First-principles data

With HSE06 + spin-orbit coupling, we obtain for mobile electrons in Ga₂O₆Sr₃ (space group I4/mmm, No. 139) a Seebeck coefficient at 300 K (doping 1e+18 per cm³) of -388 μV/K, a Seebeck coefficient at 300 K (doping 1e+19 per cm³) of -200 μV/K and a Seebeck coefficient at 300 K (doping 1e+20 per cm³) of -67 μV/K. Calculations on hole transport in GeS₄Zn₂ (space group I4̄2m, No. 121) with HSE06 + spin-orbit coupling yield a Seebeck coefficient at 300 K (doping 1e+18 per cm³) of 629 μV/K, a Seebeck coefficient at 300 K (doping 1e+19 per cm³) of 432 μV/K, a Seebeck coefficient at 300 K (doping 1e+20 per cm³) of 250 μV/K and a Seebeck coefficient at 300 K (doping 1e+21 per cm³) of 110 μV/K. With r2SCAN + spin-orbit coupling, we obtain for holes in Ca2Zr3O8 (space group C2/m) a Seebeck coefficient at 300 K (doping 1e+18 per cm³) of 742 μV/K, a Seebeck coefficient at 300 K (doping 1e+19 per cm³) of 544 μV/K, a Seebeck coefficient at 300 K (doping 1e+20 per cm³) of 347 μV/K and a Seebeck coefficient at 300 K (doping 1e+21 per cm³) of 158 μV/K. With r2SCAN + spin-orbit coupling, we obtain for hole transport in ordered Sr₀.₂Ca₀.₈O (space group C2/m, No. 12) a Seebeck coefficient at 300 K (doping 1e+18 per cm³) of 653 μV/K, a Seebeck coefficient at 300 K (doping 1e+19 per cm³) of 456 μV/K, a Seebeck coefficient at 300 K (doping 1e+20 per cm³) of 267 μV/K and a Seebeck coefficient at 300 K (doping 1e+21 per cm³) of 110 μV/K. With r2SCAN + spin-orbit coupling, we obtain for electrons in Al2Se3 (space group Cc) a Seebeck coefficient at 300 K (doping 1e+18 per cm³) of -318 μV/K, a Seebeck coefficient at 300 K (doping 1e+19 per cm³) of -144 μV/K, a Seebeck coefficient at 300 K (doping 1e+20 per cm³) of -111 μV/K and a Seebeck coefficient at 300 K (doping 1e+21 per cm³) of -47 μV/K. With r2SCAN + spin-orbit coupling, we obtain for hole transport in pyrite-type MgSe₂ a Seebeck coefficient at 300 K (doping 1e+18 per cm³) of 636 μV/K, a Seebeck coefficient at 300 K (doping 1e+19 per cm³) of 438 μV/K, a Seebeck coefficient at 300 K (doping 1e+20 per cm³) of 243 μV/K and a Seebeck coefficient at 300 K (doping 1e+21 per cm³) of 74 μV/K. Calculations on mobile electrons in ordered MgSiAs₀.₅P₁.₅ (space group C2, No. 5) with HSE06 + spin-orbit coupling yield a Seebeck coefficient at 300 K (doping 1e+18 per cm³) of -356 μV/K, a Seebeck coefficient at 300 K (doping 1e+19 per cm³) of -171 μV/K and a Seebeck coefficient at 300 K (doping 1e+20 per cm³) of -51 μV/K. With r2SCAN + spin-orbit coupling, we obtain for hole transport in Mg₂Te₃Zn (space group Cc, No. 9) a Seebeck coefficient at 300 K (doping 1e+18 per cm³) of 518 μV/K, a Seebeck coefficient at 300 K (doping 1e+19 per cm³) of 323 μV/K, a Seebeck coefficient at 300 K (doping 1e+20 per cm³) of 145 μV/K and a Seebeck coefficient at 300 K (doping 1e+21 per cm³) of 42 μV/K. Calculations on holes in Al5P3Se3 (space group Pmm2) with r2SCAN + spin-orbit coupling yield a Seebeck coefficient at 300 K (doping 1e+18 per cm³) of 559 μV/K, a Seebeck coefficient at 300 K (doping 1e+19 per cm³) of 360 μV/K, a Seebeck coefficient at 300 K (doping 1e+20 per cm³) of 166 μV/K and a Seebeck coefficient at 300 K (doping 1e+21 per cm³) of 33 μV/K. Calculations on hole transport in As₂Ta (space group C2/m, No. 12) with HSE06 + spin-orbit coupling yield a Seebeck coefficient at 300 K (doping 1e+18 per cm³) of -12 μV/K, a Seebeck coefficient at 300 K (doping 1e+19 per cm³) of 2 μV/K, a Seebeck coefficient at 300 K (doping 1e+20 per cm³) of 83 μV/K and a Seebeck coefficient at 300 K (doping 1e+21 per cm³) of 30 μV/K. With r2SCAN + spin-orbit coupling, we obtain for hole transport in DyFO (space group R3̄m, No. 166) a Seebeck coefficient at 300 K (doping 1e+18 per cm³) of 722 μV/K, a Seebeck coefficient at 300 K (doping 1e+19 per cm³) of 524 μV/K, a Seebeck coefficient at 300 K (doping 1e+20 per cm³) of 325 μV/K and a Seebeck coefficient at 300 K (doping 1e+21 per cm³) of 130 μV/K. With HSE06 + spin-orbit coupling, we obtain for hole transport in CaNa₂O₁₂P₄ (space group P4/nbm, No. 125) a Seebeck coefficient at 300 K (doping 1e+18 per cm³) of 560 μV/K, a Seebeck coefficient at 300 K (doping 1e+19 per cm³) of 363 μV/K and a Seebeck coefficient at 300 K (doping 1e+20 per cm³) of 177 μV/K. With HSE06 + spin-orbit coupling, we obtain for mobile electrons in C₁₄H₂₆N₂O₁₂Zn (space group P1̄, No. 2) (remark: The electrons are so heavy that they may hop rather than move in bands, which the calculation assumes) a Seebeck coefficient at 300 K (doping 1e+18 per cm³) of -706 μV/K, a Seebeck coefficient at 300 K (doping 1e+19 per cm³) of -508 μV/K, a Seebeck coefficient at 300 K (doping 1e+20 per cm³) of -308 μV/K and a Seebeck coefficient at 300 K (doping 1e+21 per cm³) of -96 μV/K. Calculations on mobile electrons in CuOSeY (space group P4/nmm, No. 129) with r2SCAN + spin-orbit coupling yield a Seebeck coefficient at 300 K (doping 1e+18 per cm³) of -336 μV/K, a Seebeck coefficient at 300 K (doping 1e+19 per cm³) of -155 μV/K and a Seebeck coefficient at 300 K (doping 1e+20 per cm³) of -45 μV/K. With HSE06 + spin-orbit coupling, we obtain for mobile electrons in O₆Sc₃Y (space group P2₁/m, No. 11) a Seebeck coefficient at 300 K (doping 1e+18 per cm³) of -492 μV/K, a Seebeck coefficient at 300 K (doping 1e+19 per cm³) of -296 μV/K and a Seebeck coefficient at 300 K (doping 1e+20 per cm³) of -122 μV/K. With HSE06 + spin-orbit coupling, we obtain for hole transport in Li₂O₃Si (space group Cmc2₁, No. 36) a Seebeck coefficient at 300 K (doping 1e+18 per cm³) of 688 μV/K, a Seebeck coefficient at 300 K (doping 1e+19 per cm³) of 490 μV/K, a Seebeck coefficient at 300 K (doping 1e+20 per cm³) of 294 μV/K and a Seebeck coefficient at 300 K (doping 1e+21 per cm³) of 123 μV/K. Calculations on electrons in LaCuZnP2 (space group P3m1) with HSE06 + spin-orbit coupling yield a Seebeck coefficient at 300 K (doping 1e+18 per cm³) of -478 μV/K, a Seebeck coefficient at 300 K (doping 1e+19 per cm³) of -283 μV/K, a Seebeck coefficient at 300 K (doping 1e+20 per cm³) of -114 μV/K and a Seebeck coefficient at 300 K (doping 1e+21 per cm³) of -31 μV/K. With HSE06 + spin-orbit coupling, we obtain for hole transport in cubic HfO₇P₂ (space group Pa3̄, No. 205) (remark: The holes are so heavy that they may hop rather than move in bands, which the calculation assumes) a Seebeck coefficient at 300 K (doping 1e+18 per cm³) of 780 μV/K, a Seebeck coefficient at 300 K (doping 1e+19 per cm³) of 582 μV/K, a Seebeck coefficient at 300 K (doping 1e+20 per cm³) of 383 μV/K and a Seebeck coefficient at 300 K (doping 1e+21 per cm³) of 181 μV/K. With r2SCAN + spin-orbit coupling, we obtain for hole transport in MgTlY (space group P6̄2m, No. 189) (remark: The undoped crystal's own electrons and holes change the coefficient by 10 μV/K or more up to 10²⁰ per cm³ at 300 K, up to 10²⁰ at 600 K and up to 10²¹ at 900 K, and the second set's often at heavier doping and lower temperature too. Those values, of which some even have their sign reversed, hang on the overlap, and on giving electrons and holes the same relaxation time. r2SCAN can close a real gap. HSE06 gives these bands no gap) a Seebeck coefficient at 300 K (doping 1e+18 per cm³) of -27 μV/K, a Seebeck coefficient at 300 K (doping 1e+19 per cm³) of -27 μV/K, a Seebeck coefficient at 300 K (doping 1e+20 per cm³) of -21 μV/K and a Seebeck coefficient at 300 K (doping 1e+21 per cm³) of 25 μV/K. Calculations on holes in SrZn2Sb2 (space group P-3m1) with r2SCAN + spin-orbit coupling (remark: The undoped crystal's own electrons and holes change the coefficient by 10 μV/K or more up to 10²⁰ per cm³ at 300 K, up to 10²⁰ at 600 K and up to 10²⁰ at 900 K, and the second set's often at heavier doping and lower temperature too. Those values, of which some even have their sign reversed, hang on the overlap, and on giving electrons and holes the same relaxation time. r2SCAN can close a real gap. HSE06 gives these bands a gap of 0.13 eV) yield a Seebeck coefficient at 300 K (doping 1e+18 per cm³) of -34 μV/K, a Seebeck coefficient at 300 K (doping 1e+19 per cm³) of -23 μV/K, a Seebeck coefficient at 300 K (doping 1e+20 per cm³) of 50 μV/K and a Seebeck coefficient at 300 K (doping 1e+21 per cm³) of 17 μV/K. With r2SCAN + spin-orbit coupling, we obtain for hole transport in BaF₈Y₂ (space group C2/m, No. 12) (remark: The holes are so heavy that they may hop rather than move in bands, which the calculation assumes) a Seebeck coefficient at 300 K (doping 1e+18 per cm³) of 753 μV/K, a Seebeck coefficient at 300 K (doping 1e+19 per cm³) of 554 μV/K, a Seebeck coefficient at 300 K (doping 1e+20 per cm³) of 358 μV/K and a Seebeck coefficient at 300 K (doping 1e+21 per cm³) of 171 μV/K. With r2SCAN + spin-orbit coupling, we obtain for mobile electrons in NiPdSi (space group P6̄2m, No. 189) (remark: The undoped crystal's own electrons and holes change the coefficient by 10 μV/K or more up to 10²¹ per cm³ at 300 K, up to 10²¹ at 600 K and up to 10²¹ at 900 K, and the second set's often at heavier doping and lower temperature too. Those values, of which some even have their sign reversed, hang on the overlap, and on giving electrons and holes the same relaxation time) a Seebeck coefficient at 300 K (doping 1e+18 per cm³) of 10 μV/K, a Seebeck coefficient at 300 K (doping 1e+19 per cm³) of 10 μV/K, a Seebeck coefficient at 300 K (doping 1e+20 per cm³) of 10 μV/K and a Seebeck coefficient at 300 K (doping 1e+21 per cm³) of 11 μV/K. Calculations on hole transport in ordered Sr₀.₇₅Ca₀.₂₅Se (space group Cmmm, No. 65) with HSE06 + spin-orbit coupling yield a Seebeck coefficient at 300 K (doping 1e+18 per cm³) of 493 μV/K, a Seebeck coefficient at 300 K (doping 1e+19 per cm³) of 297 μV/K, a Seebeck coefficient at 300 K (doping 1e+20 per cm³) of 124 μV/K and a Seebeck coefficient at 300 K (doping 1e+21 per cm³) of 36 μV/K. Calculations on mobile electrons in AsS₂Sb₂ (space group C2/m, No. 12) with r2SCAN + spin-orbit coupling (remark: The undoped crystal's own electrons and holes change the coefficient by 10 μV/K or more up to 10¹⁸ per cm³ at 600 K and up to 10¹⁹ at 900 K, and the second set's often at heavier doping and lower temperature too. Those values hang on the gap, and on giving electrons and holes the same relaxation time. r2SCAN usually makes a gap too narrow. HSE06 gives these bands a gap of 0.59 eV) yield a Seebeck coefficient at 300 K (doping 1e+18 per cm³) of -380 μV/K, a Seebeck coefficient at 300 K (doping 1e+19 per cm³) of -192 μV/K, a Seebeck coefficient at 300 K (doping 1e+20 per cm³) of -61 μV/K and a Seebeck coefficient at 300 K (doping 1e+21 per cm³) of -40 μV/K. Calculations on hole transport in SSi (space group Cmc2₁, No. 36) with HSE06 + spin-orbit coupling yield a Seebeck coefficient at 300 K (doping 1e+18 per cm³) of 457 μV/K, a Seebeck coefficient at 300 K (doping 1e+19 per cm³) of 262 μV/K, a Seebeck coefficient at 300 K (doping 1e+20 per cm³) of 96 μV/K and a Seebeck coefficient at 300 K (doping 1e+21 per cm³) of 24 μV/K. Calculations on holes in 1T-HfTe2 (space group P-3m1) with HSE06 + spin-orbit coupling yield a Seebeck coefficient at 300 K (doping 1e+18 per cm³) of -22 μV/K, a Seebeck coefficient at 300 K (doping 1e+19 per cm³) of -22 μV/K, a Seebeck coefficient at 300 K (doping 1e+20 per cm³) of -16 μV/K and a Seebeck coefficient at 300 K (doping 1e+21 per cm³) of 13 μV/K. Calculations on hole transport in GeI₂La₂ (space group P3̄m1, No. 164) with r2SCAN + spin-orbit coupling (remark: The undoped crystal's own electrons and holes change the coefficient by 10 μV/K or more up to 10¹⁹ per cm³ at 600 K and up to 10²⁰ at 900 K, and the second set's often at heavier doping and lower temperature too. Those values, of which some even have their sign reversed, hang on the gap, and on giving electrons and holes the same relaxation time. r2SCAN usually makes a gap too narrow. HSE06 gives these bands a gap of 0.55 eV) yield a Seebeck coefficient at 300 K (doping 1e+18 per cm³) of 670 μV/K, a Seebeck coefficient at 300 K (doping 1e+19 per cm³) of 475 μV/K, a Seebeck coefficient at 300 K (doping 1e+20 per cm³) of 296 μV/K and a Seebeck coefficient at 300 K (doping 1e+21 per cm³) of 135 μV/K. Calculations on hole transport in antiperovskite Ba₃OSn with HSE06 + spin-orbit coupling yield a Seebeck coefficient at 300 K (doping 1e+18 per cm³) of 19 μV/K, a Seebeck coefficient at 300 K (doping 1e+19 per cm³) of 132 μV/K and a Seebeck coefficient at 300 K (doping 1e+20 per cm³) of 48 μV/K. With r2SCAN + spin-orbit coupling, we obtain for mobile electrons in ordered Mg₀.₅Zn₀.₅S (space group Pmn2₁, No. 31) a Seebeck coefficient at 300 K (doping 1e+18 per cm³) of -315 μV/K, a Seebeck coefficient at 300 K (doping 1e+19 per cm³) of -137 μV/K and a Seebeck coefficient at 300 K (doping 1e+20 per cm³) of -37 μV/K. With HSE06 + spin-orbit coupling, we obtain for holes in monoclinic Cu2SiS3 (space group Cc) a Seebeck coefficient at 300 K (doping 1e+18 per cm³) of 601 μV/K, a Seebeck coefficient at 300 K (doping 1e+19 per cm³) of 404 μV/K, a Seebeck coefficient at 300 K (doping 1e+20 per cm³) of 219 μV/K and a Seebeck coefficient at 300 K (doping 1e+21 per cm³) of 84 μV/K. With HSE06 + spin-orbit coupling, we obtain for hole transport in Cr₂K₂O₈Pb (space group R3̄m, No. 166) (remark: The holes are so heavy that they may hop rather than move in bands, which the calculation assumes) a Seebeck coefficient at 300 K (doping 1e+18 per cm³) of 793 μV/K, a Seebeck coefficient at 300 K (doping 1e+19 per cm³) of 595 μV/K, a Seebeck coefficient at 300 K (doping 1e+20 per cm³) of 396 μV/K and a Seebeck coefficient at 300 K (doping 1e+21 per cm³) of 194 μV/K. With r2SCAN + spin-orbit coupling, we obtain for mobile electrons in O₆RhScSr₃ (space group R3̄c, No. 167) (remark: The electrons are so heavy that they may hop rather than move in bands, which the calculation assumes) a Seebeck coefficient at 300 K (doping 1e+18 per cm³) of -781 μV/K, a Seebeck coefficient at 300 K (doping 1e+19 per cm³) of -583 μV/K, a Seebeck coefficient at 300 K (doping 1e+20 per cm³) of -385 μV/K and a Seebeck coefficient at 300 K (doping 1e+21 per cm³) of -194 μV/K.